DFT results

NiO2 (space group P63mc), sheet, 3 layers by r2SCAN+D3(BJ) -> conduction-band effective mass 0.84 m0
CeTa3O9 (cerium tantalum oxide) (space group C2/m, monoclinic) by r2SCAN+U -> conduction-band effective mass 0.84 m0